formula, theory, remark, result, observed
Fm-3m BaO(100) on P63/mmc WS2(0001), r²SCAN+rVV10 with HSE06 band edges, -, ΔEv (film relative to the substrate) 0.31 eV; ΔEc (film relative to the substrate) 2.03 eV, -
Fm-3m CdF2(110) on I41/a BaWO4(001), r²SCAN+rVV10 with HSE06 band edges, -, ΔEv (film relative to the substrate) -1.85 eV; ΔEc (film relative to the substrate) -2.84 eV, -
CaZnF4(101) (I4_1/a)/YCuS2(100) (Pnma) heterointerface, r²SCAN+rVV10 with HSE06 band edges, -, ΔEv (film relative to the substrate) -4.68 eV; ΔEc (film relative to the substrate) 0.491 eV, -
HgCdTe2(100) (P-4m2) [zincblende (110)]/SrMg2N2(0001) (P-3m1) heterointerface, r²SCAN+rVV10 with HSE06 band edges, -, ΔEv (film relative to the substrate) -0.13 eV; ΔEc (film relative to the substrate) -2.64 eV, -
MnTiO3(0001) (R-3)/Li3P(0001) (P6_3/mmc) heterointerface, r²SCAN+rVV10 with HSE06 band edges, -, ΔEv (film relative to the substrate) -1.41 eV; ΔEc (film relative to the substrate) 0.66 eV, -
Cu2GeSe3(010) (Cc)/SrCN2(01-12) (R-3m) heterointerface, r²SCAN+rVV10 with HSE06 band edges, -, ΔEv (film relative to the substrate) 2.57 eV; ΔEc (film relative to the substrate) -1.35 eV, -
SrV2O6(001) (Pnma)/BaTiO3(010) (Amm2) heterointerface, r²SCAN+rVV10 with HSE06 band edges, -, ΔEv (film relative to the substrate) -0.81 eV; ΔEc (film relative to the substrate) -0.12 eV, -
PrScO3(001) (Pnma)/CuInSe2(110) (I-42d) heterointerface, r²SCAN+rVV10 with HSE06 band edges, 4f levels left out, ΔEv (film relative to the substrate) -2.04 eV; ΔEc (film relative to the substrate) 3.28 eV, -
GaP(110) (F-43m)/Si(110) (Fd-3m) heterointerface, r²SCAN+rVV10 with HSE06 band edges, -, ΔEv (film relative to the substrate) -0.39 eV, "the interface of Si with GaP: valence band offset 0.8 eV (in size, photoemission)"
SrF2(111) (Fm-3m)/HfZrO4(001) (P2_1) [ferroelectric hafnia (100)] heterointerface, r²SCAN+rVV10 with HSE06 band edges, -, ΔEv (film relative to the substrate) -2.63 eV; ΔEc (film relative to the substrate) 0.723 eV, -
"I41/amd Mg2NF(001) on Fd-3m Ge(110), fit 3", r²SCAN+rVV10 with HSE06 band edges, -, ΔEv (film relative to the substrate) -2.04 eV; ΔEc (film relative to the substrate) 0.963 eV, -
"MgMoN2(10-12) (P6_3/mmc)/Ge(110) (Fd-3m) heterointerface, coincidence cell 2", r²SCAN+rVV10 with HSE06 band edges, -, ΔEv (film relative to the substrate) -0.110 eV; ΔEc (film relative to the substrate) 0.498 eV, -